Simulation summary

crystal; symmetry; functional; result
WMoS6; P4mm, tetragonal; WC; "volume of the unit cell 230.1 Å³; number of formula units Z 1"
Zr2RuZn; P4/mmm, tetragonal; vdW-DF3-opt1; "unit cell volume (Z = 1) 69.90 Å³; volume per atom 17.47 Å³"
MnFe4Pd2Ni; P4/mmm; PET-OMat-S (machine-learned potential); "unit cell volume 99.94 Å³; number of formula units Z 1; volume per atom 12.49 Å³"
Pt2IBr2Cl3; Cc, monoclinic; r2SCAN; volume of the unit cell (32 atoms) 895.4 Å³